With r²SCAN, we obtain for ZnMo2O7 (space group P21) a band-gap shift per unit pressure of -340 meV/GPa, a calculated volume deformation potential of the band gap aV of 1.89 eV, a calculated change in the smallest direct energy gap per unit volumetric strain of 1.42 eV and a bulk modulus B of 5.6 GPa.
Calculations on GaInO3 (space group No. 148) with r²SCAN yield a band-gap shift per unit pressure of 41.2 meV/GPa, a calculated volume deformation potential of the band gap aV of -8.26 eV, a calculated change in the smallest direct energy gap per unit volumetric strain of -8.14 eV and a bulk modulus B of 200 GPa.
Calculations on In4CdAs4S (space group No. 160) with r2SCAN+rVV10 yield a band-gap shift per unit pressure of 66.9 meV/GPa, a calculated volume deformation potential of the band gap aV of -4.01 eV, a calculated change in the smallest direct energy gap per unit volumetric strain of -4.01 eV and a bulk modulus B of 60.0 GPa.